DFT results

When the (10-11) surface of bismuth telluride (Bi10Te3) in R-3m, No. 166 (outermost layer Bi, subsurface Te, Bi, Bi, Bi, Bi, Te, Bi, Bi and Bi) is calculated with r²SCAN+rVV10, the outer atoms move out from slab middle (Bi) is -0.13 Å.

When the Zr_Ga-Fe_Ga complex in beta-Ga2O3 is calculated with HSE, the net spin moment (charge +1) is 5 μB and the net spin moment (charge 0) is 4 μB.

When NiGeO3 in R-3, No. 148 (start: r²SCAN) is calculated with G0W0@r²SCAN, the band gap by G0W0 from r2SCAN is 4.24 eV, the least direct gap within one spin by G0W0 from r2SCAN is 4.26 eV, the splitting of the conduction edge between the spins by G0W0 from r2SCAN is 0.00 eV and the splitting of the valence edge between the spins by G0W0 from r2SCAN is 0.00 eV.

We ran rev-vdW-DF2 on an Al_Ni center in nickel silicide (NiSi) in Pmmn, No. 59 (site fraction 1/16) and found that its density of states within about 0.4 eV of the Fermi level is 0.351 states/eV per atom.

We ran r²SCAN + SOC on the Zr-Co-Ni compound ZrCo2Ni in Cmcm, No. 63 and found that its orbital moments (spins along b, Zr) is -0.003 μB, its orbital moments (spins along b, Co) is 0.064 μB and its orbital moments (spins along c, Co) is 0.057 μB.

We ran r²SCAN on MnAl2Se2S2 in C2, No. 5 (evaluated at temperature T = 600 K) and found that its lattice thermal conductivity (a) is 3.3 W/(m K), its lattice thermal conductivity (b) is 4.2 W/(m K) and its lattice thermal conductivity (c) is 3.4 W/(m K).

We ran r²SCAN on nickel gallium boride (Ni21Ga2B6) in Fm-3m, No. 225 and found that its magnetisation is 0.081 T and its spin polarisation at Fermi level is -33 %.

We ran HSE on an Al_i center in amorphous Al2O3 (remark: this method failed its lab check; a learned potential made the glass) and found that its standard deviation over sites of the transition level above valence band (+3/+2) is 0.25 eV, its standard deviation over sites of the transition level above valence band (+2/+1) is 0.30 eV and its standard deviation over sites of the transition level above valence band (+3/+1) is 0.13 eV.

When the Ba-Pt-Ga compound Ba2Pt3Ga in Pmm2, No. 25 is calculated with r²SCAN, the resistivity times mean free path along worst axis is 41.2 ×10⁻¹⁶ Ω m².

We ran r²SCAN+U on MgCoP2O7 in P21/c and found that its electron density of states mass is 27 m_e, its effective density of conduction states at 300 K is 3.5e+21 per cm³, its distance to the next conduction band of its spin is 0.09 eV, its hole density of states mass is 17 m_e, its effective density of valence states at 300 K is 1.8e+21 per cm³ and its distance to the next valence band of its spin is 0.10 eV.

We ran r²SCAN with HSE06 band edges on a Mg_Ga center in barium neodymium gallium oxide (BaNdGaO4) in P212121, No. 19 (in the growth limit that most favours this defect) and found that its formation energy with Fermi level at valence band top (charge -1) is 2.38 eV.

We ran HSE on the (001) surface of CaAg4P2 in P42/mnm (4.1 Å film) and found that its surface ionization energy is 4.86 eV.

We ran mBEEF on HgBe3S3Se in Pmm2, No. 25 and found that its volume is 17.5 Å³ per atom.

When ordered SnS0.2Se0.4Te0.4 in R3m, No. 160 is calculated with r²SCAN (remark: without LO-TO splitting), the top optical phonon is 197 cm⁻¹.

When barium praseodymium ruthenium oxide (Ba2PrRuO6) in C2/m, No. 12 (evaluated at temperature T = 300 K) is calculated with r²SCAN, the median free path (heat carriers) is 2.6 nm, the median speed (heat carriers) is 2.1 km/s and the median lifetime (heat carriers) is 1.5 ps.

We ran strained cells' levels (r²SCAN, without spin-orbit coupling) on tin niobium oxide (SnNb2O6) in C2/c, No. 15 and found that its holes' deformation potential is 3.8 eV.

When potassium aluminum oxide (KAlO2) in Pna21, No. 33 is calculated with MACE-MPA-0 (machine-learned potential), the lowest optical phonon at the zone centre (negative if imaginary) is 61.09 cm⁻¹.

When the (100) surface of Sr6FeIr2O12 in C2/m (ending in half a plane of Fe over Sr) is calculated with r²SCAN, the moment within spheres of topmost atoms (Fe) is 3.18 μB and the moment within spheres of topmost atoms (Ir) is 0.72 μB.

We ran PET-OMat-S (machine-learned potential) on Mg4Hg2S5Se in P3m1, No. 156 (remark: without LO-TO splitting) and found that its top optical phonon is 368 cm⁻¹.

When the Li-Lu-Pt-Sn compound LiLuPtSn in F-43m, No. 216 is calculated with SG4 (remark: without LO-TO splitting), the top optical phonon is 347 cm⁻¹.

We ran HSE on Ag2CdMnBr6 in R3 and found that its sizes of the largest moments within atomic spheres (Mn) is 4.55 μB.

We ran HSE on C14H10Cl4Fe2N8 in P21/c, No. 14 and found that its calculated band gap is 2.94 eV.

We ran PET-MAD-S 1.6+D3(BJ) (machine-learned potential) on a 2D slab of LaFAt2 in R3m, No. 160 (1-layer slab) and found that its energy of formation is -2.52 eV per atom.

When β-GeSe2 in P21/c is calculated with r²SCAN + SOC, the undoped Seebeck coefficient with scattering by density of states (900 K) is -744 μV/K.

We ran GGA-PBEsol on hafnium oxide (HfO2) in P42/nmc, No. 137 (uniaxial [110] strain of +2%, laterally clamped) and found that its lowest optical phonon at the zone centre (negative if imaginary) is 27.07 cm⁻¹, its mean electronic relative permittivity is 5.182 and its long-wavelength refractive index (mean over directions) is 2.276. Experimentally, unstrained HfO2 (phase not stated) has an electronic permittivity of 4 (refractive index squared) and a refractive index of 1.95 (infrared).

We ran PET-OMat-S (machine-learned potential) on In3PSb2 in P3m1, No. 156 and found that its bulk modulus is 41 GPa.

When the Cu-Au-Zn compound Cu5Au6Zn in Immm, No. 71 is calculated with r²SCAN, the calculated band gap is 0.00 eV.

When Pm on Ag's site in AgZn3GaS5 in P1 (site 1a at 0 0 0) is calculated with r²SCAN with HSE06 band edges (remark: further charges may be stable), the unpaired electrons outside 4f shells (charge +2) is 0.00, the unpaired electrons outside 4f shells (charge +1) is 1 and the unpaired electrons outside 4f shells (charge 0) is 0.00.

When C17H23Cl2N3O2Zn in P1 is calculated with r²SCAN+rVV10, the nearest neighbours (H–C) is 1.08 Å, the nearest neighbours (N–C) is 1.28 Å, the nearest neighbours (C–O) is 1.33 Å, the nearest neighbours (N–Zn) is 2.09 Å and the nearest neighbours (Zn–Cl) is 2.23 Å.

When IrCu3Al3 in R3m is calculated with SevenNet-l3i5 (machine-learned potential), the elastic constant C44 is 51.53 GPa, the Poisson's ratio (Hill average) is 0.332, the longitudinal speed of sound in a polycrystal is 5.317 km/s, the transverse speed of sound in a polycrystal is 2.667 km/s and the elastic Debye temperature is 372.7 K.

When the Ba-Mg-Au-Sn compound BaMg2Au2Sn2 in R-3m, No. 166 is calculated with r²SCAN, the absorption of a small sphere in water (400 to 700 nm) is 11 μm²/μm³ and the absorption of a small sphere in water (700 to 1350 nm) is 7.1 μm²/μm³.

We ran r²SCAN + SOC on manganese scandium indium selenide (MnScInSe3) in P21/m, No. 11 and found that its magnetic anisotropy constant is 0.099 MJ/m³ and its magnetic anisotropy energy is 0.094 meV per magnetic atom.